When triclinic CaBi30TcSe40S8 (P1, no. 1) is calculated with r2SCAN+rVV10, the unit cell volume is 2358 Å³ and the number of atoms in the cell is 80. We ran r²SCAN on ThNi$_{2}$Ge$_{2}$ (#139) and found that its unit cell volume (10 atoms) is 167.5 Å³. When BaSF (#64) is calculated with r²SCAN, the unit cell volume is 571.2 Å³ and the number of atoms in the cell is 24. We ran r²SCAN on Pt4AuCuSn2 (Amm2) and found that its unit cell volume (Z = 2) is 263.2 Å³. We ran HSE on rhombohedral As4 Hg1 Sc4 Se1 (No. 160) and found that its unit cell volume (hexagonal axes) is 857.4 Å³, its number of formula units Z is 3 and its volume per atom is 28.58 Å³. We ran r²SCAN on ordered In$_{0.625}$Ga$_{0.375}$Sb (#12) and found that its unit cell volume (32 atoms) is 847.0 Å³. When InSbSSe$_{2}$ (#156) is calculated with rev-vdW-DF2, the unit cell volume (Z = 1) is 128.0 Å³. We ran vdW-DF2 on TiIrRhCu (#216) and found that its unit cell volume is 241.9 Å³, its number of atoms in the cell is 16 and its volume per atom is 15.12 Å³.